{"compound": "C9H9N3O2", "space_group": "P-1", "method": "r²SCAN + spin-orbit coupling", "valence-band spin splitting Δv [meV]": 0.00, "linear spin-splitting coefficient for holes [eV Å]": 0.00, "spin-orbit-induced spin splitting in the conduction band [meV]": 0.00, "SOC-induced spin-splitting parameter α (conduction band) [eV Å]": 0.00}
{"compound": "BaMgSiO4 (barium magnesium orthosilicate)", "space_group": "P6_3", "method": "r²SCAN + spin-orbit coupling", "valence-band spin splitting Δv [meV]": 5, "spin-orbit-induced spin splitting in the conduction band [meV]": 0.00}
{"compound": "rubidium silver sulfide (Rb2Ag4S3)", "space_group": "C2/m", "method": "r²SCAN + spin-orbit coupling", "valence-band spin splitting Δv [meV]": 0.00, "linear spin-splitting coefficient for holes [eV Å]": 0.00, "spin-orbit-induced spin splitting in the conduction band [meV]": 0.00, "SOC-induced spin-splitting parameter α (conduction band) [eV Å]": 0.00}
{"compound": "Ta2O5 (tantalum pentoxide)", "space_group": "Cmcm", "method": "r²SCAN + spin-orbit coupling", "valence-band spin splitting Δv [meV]": 0.00, "linear spin-splitting coefficient for holes [eV Å]": 0.00, "spin-orbit-induced spin splitting in the conduction band [meV]": 0.00, "SOC-induced spin-splitting parameter α (conduction band) [eV Å]": 0.00}
{"compound": "Lu2CI2", "space_group": "R-3m", "method": "r²SCAN + spin-orbit coupling", "valence-band spin splitting Δv [meV]": 0.00, "linear spin-splitting coefficient for holes [eV Å]": 0.00, "spin-orbit-induced spin splitting in the conduction band [meV]": 0.00, "SOC-induced spin-splitting parameter α (conduction band) [eV Å]": 0.00}
{"compound": "zinc indium gallium oxide (Zn3InGaO6)", "space_group": "Cm", "method": "r²SCAN + spin-orbit coupling", "valence-band spin splitting Δv [meV]": 6, "spin-orbit-induced spin splitting in the conduction band [meV]": 0.00}
{"compound": "C19H13ClN2", "space_group": "P-1", "method": "r²SCAN + spin-orbit coupling", "valence-band spin splitting Δv [meV]": 0.00, "linear spin-splitting coefficient for holes [eV Å]": 0.00, "spin-orbit-induced spin splitting in the conduction band [meV]": 0.00, "SOC-induced spin-splitting parameter α (conduction band) [eV Å]": 0.00}
{"compound": "barium tin sulfide (Ba2Sn3S8)", "space_group": "C2/m", "method": "r²SCAN + spin-orbit coupling", "valence-band spin splitting Δv [meV]": 0.00, "linear spin-splitting coefficient for holes [eV Å]": 0.00, "spin-orbit-induced spin splitting in the conduction band [meV]": 0.00, "SOC-induced spin-splitting parameter α (conduction band) [eV Å]": 0.00}
{"compound": "thallium calcium vanadium sulfide (TlCaVS4)", "space_group": "P2_1/m", "method": "r²SCAN + spin-orbit coupling", "valence-band spin splitting Δv [meV]": 0.00, "linear spin-splitting coefficient for holes [eV Å]": 0.00, "spin-orbit-induced spin splitting in the conduction band [meV]": 0.00, "SOC-induced spin-splitting parameter α (conduction band) [eV Å]": 0.00}
{"compound": "KTl2SbBr6", "space_group": "R3", "method": "r²SCAN + spin-orbit coupling", "valence-band spin splitting Δv [meV]": 7, "linear spin-splitting coefficient for holes [eV Å]": 0.09, "spin-orbit-induced spin splitting in the conduction band [meV]": 14, "SOC-induced spin-splitting parameter α (conduction band) [eV Å]": 0.16}
{"compound": "K3V5O14", "space_group": "P31m", "method": "r²SCAN + spin-orbit coupling", "valence-band spin splitting Δv [meV]": 0.00, "spin-orbit-induced spin splitting in the conduction band [meV]": 0.00}
{"compound": "rubidium beryllium indium bromide (RbBeInBr4)", "space_group": "P2_1/m", "method": "r²SCAN + spin-orbit coupling", "valence-band spin splitting Δv [meV]": 0.00, "linear spin-splitting coefficient for holes [eV Å]": 0.00, "spin-orbit-induced spin splitting in the conduction band [meV]": 0.00, "SOC-induced spin-splitting parameter α (conduction band) [eV Å]": 0.00}
{"compound": "cesium indium telluride (CsInTe2)", "space_group": "C2/c", "method": "r²SCAN + spin-orbit coupling", "valence-band spin splitting Δv [meV]": 0.00, "linear spin-splitting coefficient for holes [eV Å]": 0.00, "spin-orbit-induced spin splitting in the conduction band [meV]": 0.00, "SOC-induced spin-splitting parameter α (conduction band) [eV Å]": 0.00}
{"compound": "Rb2UO2S2", "space_group": "C2/m", "method": "r²SCAN + spin-orbit coupling", "valence-band spin splitting Δv [meV]": 0.00, "linear spin-splitting coefficient for holes [eV Å]": 0.00, "spin-orbit-induced spin splitting in the conduction band [meV]": 0.00, "SOC-induced spin-splitting parameter α (conduction band) [eV Å]": 0.00}
{"compound": "zirconium aluminum boride (ZrAl2B28)", "space_group": "P1", "method": "r²SCAN + spin-orbit coupling", "valence-band spin splitting Δv [meV]": 0.00, "spin-orbit-induced spin splitting in the conduction band [meV]": 11}
{"compound": "cesium thallium magnesium bromide (CsTlMgBr6)", "space_group": "P312", "method": "r²SCAN + spin-orbit coupling", "valence-band spin splitting Δv [meV]": 5, "spin-orbit-induced spin splitting in the conduction band [meV]": 0.00, "SOC-induced spin-splitting parameter α (conduction band) [eV Å]": 0.06}
{"compound": "RhSi3P3", "space_group": "P1", "method": "r²SCAN + spin-orbit coupling", "valence-band spin splitting Δv [meV]": 5, "spin-orbit-induced spin splitting in the conduction band [meV]": 10}
{"compound": "NaGa(NH2)4 (sodium tetraamidogallate)", "space_group": "P2_1/c", "method": "r²SCAN + spin-orbit coupling", "valence-band spin splitting Δv [meV]": 0.00, "linear spin-splitting coefficient for holes [eV Å]": 0.00, "spin-orbit-induced spin splitting in the conduction band [meV]": 0.00, "SOC-induced spin-splitting parameter α (conduction band) [eV Å]": 0.00}